Computed values

Formula; Symmetry; Case; Functional; Result
VMo₃Se₈; P6̄m2; at T = 600 K; r2SCAN+rVV10; "v_median of heat carriers along the axis of largest κ 2.5 km s⁻¹; median lifetime of phonons carrying heat along the best-conducting direction 12 ps"
BaSm₂S₄; Pnma; at T = 300 K; r2SCAN+rVV10; "median group velocity of heat-carrying phonons along the direction of lowest thermal conductivity 1.4 km s⁻¹; median lifetime of the phonons responsible for heat conduction along the hardest heat-flow direction 19 ps"
ThCu₂P₂; P3̄m1; at T = 300 K; r²SCAN; "median group velocity of heat-carrying phonons along the direction of lowest thermal conductivity 1.6 km s⁻¹; median lifetime of the phonons responsible for heat conduction along the hardest heat-flow direction 19 ps"
CuNiGaF₆; P3̄1c; at T = 300 K; r2SCAN+U; "v_median of heat carriers along the axis of largest κ 1.7 km s⁻¹; median lifetime of phonons carrying heat along the best-conducting direction 2.4 ps"
Al₂Si₄O₁₀(O₂); P1̄; at T = 300 K; r2SCAN+rVV10; "median group velocity of heat-carrying phonons along the direction of lowest thermal conductivity 2.0 km s⁻¹; median lifetime of the phonons responsible for heat conduction along the hardest heat-flow direction 33 ps"
YSiTe₃; P3̄1m; at T = 600 K; r2SCAN+rVV10; "v_median of heat carriers along the axis of largest κ 1.5 km s⁻¹; median lifetime of phonons carrying heat along the best-conducting direction 11 ps"
PSe; C2/m; at T = 300 K; r2SCAN+rVV10; "median group velocity of heat-carrying phonons along the direction of lowest thermal conductivity 0.87 km s⁻¹; median lifetime of the phonons responsible for heat conduction along the hardest heat-flow direction 16 ps"
Nb₂Se₉; P1̄; at T = 300 K; r2SCAN+rVV10; "median group velocity of heat-carrying phonons along the direction of lowest thermal conductivity 0.94 km s⁻¹; median lifetime of the phonons responsible for heat conduction along the hardest heat-flow direction 26 ps"
α-TiNBr; Pmmn; at 600 K; r2SCAN+rVV10; "v_median of heat carriers along the axis of largest κ 3.2 km s⁻¹; median lifetime of phonons carrying heat along the best-conducting direction 2.9 ps"
AgAsTeO₆; P3̄1c; at T = 600 K; r²SCAN; "v_median of heat carriers along the axis of largest κ 2.1 km s⁻¹; median lifetime of phonons carrying heat along the best-conducting direction 1.1 ps"
SrLa₂Ta₂N₆; I4/mmm; at T = 600 K; r²SCAN; "v_median of heat carriers along the axis of largest κ 2.5 km s⁻¹; median lifetime of phonons carrying heat along the best-conducting direction 2.1 ps"
Al5As3S3; Pmm2; at 300 K; r²SCAN; "v_median of heat carriers along the axis of largest κ 2.5 km s⁻¹; median lifetime of phonons carrying heat along the best-conducting direction 49 ps"
Cu₂CoO₃; Pmmn; at T = 600 K; r2SCAN+U; "median group velocity of heat-carrying phonons along the direction of lowest thermal conductivity 1.8 km s⁻¹; median lifetime of the phonons responsible for heat conduction along the hardest heat-flow direction 14 ps"
AgAuS₂; C2/m; at T = 600 K; r2SCAN+rVV10; "v_median of heat carriers along the axis of largest κ 1.8 km s⁻¹; median lifetime of phonons carrying heat along the best-conducting direction 1.9 ps"
Sr₂MnZrS₅; Cmc2₁; at T = 300 K; r²SCAN; "v_median of heat carriers along the axis of largest κ 1.5 km s⁻¹; median lifetime of phonons carrying heat along the best-conducting direction 4.2 ps"
Hf₅Si₃; P6₃/mcm; at T = 600 K; r²SCAN; "v_median of heat carriers along the axis of largest κ 2.2 km s⁻¹; median lifetime of phonons carrying heat along the best-conducting direction 20 ps"
SbAs₂P; Pm; at T = 300 K; r2SCAN+rVV10; "v_median of heat carriers along the axis of largest κ 1.7 km s⁻¹; median lifetime of phonons carrying heat along the best-conducting direction 14 ps"
Na₂TiO₃; C2/c; at T = 300 K; r²SCAN; "median group velocity of heat-carrying phonons along the direction of lowest thermal conductivity 2.5 km s⁻¹; median lifetime of the phonons responsible for heat conduction along the hardest heat-flow direction 6.7 ps"
Cs2MnSnTe4; Fddd; at 300 K; r2SCAN+rVV10; "v_median of heat carriers along the axis of largest κ 1.0 km s⁻¹; median lifetime of phonons carrying heat along the best-conducting direction 4.4 ps"
Li₂Cu₂TeO₆; C2/m; at T = 300 K; r²SCAN; "median group velocity of heat-carrying phonons along the direction of lowest thermal conductivity 1.9 km s⁻¹; median lifetime of the phonons responsible for heat conduction along the hardest heat-flow direction 14 ps"
WSeS; P6̄m2; at T = 600 K; r2SCAN+rVV10; "v_median of heat carriers along the axis of largest κ 2.3 km s⁻¹; median lifetime of phonons carrying heat along the best-conducting direction 31 ps"
MgSiTeO6; P-31c; at 300 K; r²SCAN; "median group velocity of heat-carrying phonons along the direction of lowest thermal conductivity 2.6 km s⁻¹; median lifetime of the phonons responsible for heat conduction along the hardest heat-flow direction 18 ps"
InAsS; P2₁/m; at T = 300 K; r2SCAN+rVV10; "v_median of heat carriers along the axis of largest κ 1.7 km s⁻¹; median lifetime of phonons carrying heat along the best-conducting direction 2.0 ps"
Cu₂WTe₄; P4̄2m; at T = 300 K; r2SCAN+rVV10; "v_median of heat carriers along the axis of largest κ 1.1 km s⁻¹; median lifetime of phonons carrying heat along the best-conducting direction 28 ps"
CsAlSiO4; Pna21; at 300 K; r²SCAN; v_median of heat carriers along the axis of largest κ 2.5 km s⁻¹
Ca2ZnSbAs; P21/m; at 300 K; r2SCAN+rVV10; "median group velocity of heat-carrying phonons along the direction of lowest thermal conductivity 1.4 km s⁻¹; median lifetime of the phonons responsible for heat conduction along the hardest heat-flow direction 9.3 ps"
Ca₃In₂As₄; Pnnm; at T = 600 K; r2SCAN+rVV10; "median group velocity of heat-carrying phonons along the direction of lowest thermal conductivity 1.7 km s⁻¹; median lifetime of the phonons responsible for heat conduction along the hardest heat-flow direction 4.9 ps"
In₂Te₅(I); -; at T = 300 K; r2SCAN+rVV10; "median group velocity of heat-carrying phonons along the direction of lowest thermal conductivity 0.80 km s⁻¹; median lifetime of the phonons responsible for heat conduction along the hardest heat-flow direction 36 ps"
Ga₂S₃; Imm2; at T = 600 K; r²SCAN; "v_median of heat carriers along the axis of largest κ 2.2 km s⁻¹; median lifetime of phonons carrying heat along the best-conducting direction 9.3 ps"
MgPdTeO₆; P3̄1c; at T = 600 K; r²SCAN; "median group velocity of heat-carrying phonons along the direction of lowest thermal conductivity 2.1 km s⁻¹; median lifetime of the phonons responsible for heat conduction along the hardest heat-flow direction 6.0 ps"
YMoN₃; Ama2; at T = 600 K; r²SCAN; "median group velocity of heat-carrying phonons along the direction of lowest thermal conductivity 2.5 km s⁻¹; median lifetime of the phonons responsible for heat conduction along the hardest heat-flow direction 4.5 ps"
filled skutterudite ThFe₄P₁₂; -; at T = 600 K; r²SCAN; "median phonon group velocity (heat-carrying modes) 3.3 km s⁻¹; κ-weighted median phonon relaxation time 5.1 ps"